When Y2HfO5 [Cmcm] is calculated with HSE06, the lattice thermal conductivity along a at 300 K by the Boltzmann equation in HSE06 is 11.99 W/(m K), the lattice thermal conductivity along b at 300 K by the Boltzmann equation in HSE06 is 8.10 W/(m K), the lattice thermal conductivity along c at 300 K by the Boltzmann equation in HSE06 is 12.78 W/(m K), the free path beyond which half of the heat is carried at 300 K by the Boltzmann equation in HSE06 is 61.3 nm, the mean lattice thermal conductivity with one isotope of each element at 300 K by the Boltzmann equation in HSE06 is 10.98 W/(m K) and the share of the heat-carrying phonons' scattering that is by four-phonon collisions at 300 K by the Boltzmann equation in HSE06 is 5.0 %.
We ran r²SCAN on tetragonal Ga2CuPdY [#119] and found that its elastic constant (C11) is 128 GPa, its elastic constant (C12) is 87.4 GPa, its elastic constant (C13) is 98.7 GPa, its elastic constant (C33) is 146 GPa, its elastic constant (C44) is 39.1 GPa and its elastic constant (C66) is 35.6 GPa.
We ran r2SCAN+rVV10 on rhombohedral GaCdSbTe [#160] and found that its energy above hull is 42 meV/atom, its cohesive energy is 2.73 eV/atom, its density is 5.72 g/cm³ and its formation energy with spin-orbit coupling is -0.315 eV/atom.
We ran r²SCAN on Ti4Ge3Si [P21/m] and found that its mean interband ε2 from 800 to 2500 nm is 41.
When orthorhombic Cr2ThB6 [#71] is calculated with r²SCAN, the elastic constant (C44) is 247 GPa, the elastic constant (C55) is 243 GPa and the elastic constant (C66) is 242 GPa.
When cubic GaIrFe2 [#216] is calculated with r2SCAN + spin-orbit coupling, the orbital moments (spins along a, Ir) is 0.035 μB and the orbital moments (spins along a, Ga) is 0.004 μB.
We ran r2SCAN with HSE06 band edges on Sb on Sn's site in TiSn9O20 [C2/m] (site 4i at 0.4 0 0.9, in the growth that favours it most) and found that its formation energy with Fermi level at valence band top (charge +1) is -3.01 eV.
We ran r2SCAN+U on Tl2Fe2O7 [R-3m] and found that its volume is 11.5 Å³ per atom.
We ran r²SCAN on In impurity on the Ga site at the Pd(001)/GaAs(001) interface (1.56×10¹⁴/cm²) (remark: an idealized interface; this method failed its lab check on Si and Ge) and found that its electron barrier is 0.59 eV and its hole barrier is 0.37 eV.
We ran r2SCAN+D3(BJ) on a nanosheet of rhombohedral indium monotelluride [#166] (2 layers thick) and found that its cleavage energy is 0.25 J/m².
We ran HSE06 on 12R-FeLiRb2F6 and found that its sizes of the largest moments within atomic spheres (Fe) is 4.14 μB.
When orthorhombic NbInBr5 [#74] is calculated with vdW-DF-cx (remark: doubtful: it includes the strain energy of another functional's geometry), the energy of formation is -1.04 eV per atom.